crystal, symmetry, functional, shortest Si–Si bond length [Å], shortest Sc–Si distance [Å], shortest Nb–Si distance [Å]
Sc2NbSi2, P4/mbm, r2SCAN, 2.44, 2.72, 2.73